DFT results

We ran r²SCAN+rVV10 on SmBr2F (space group R3m) (remark: 4f levels left out) and found that its energy above hull is 0.0 meV/atom and its density is 5.51 g/cm³.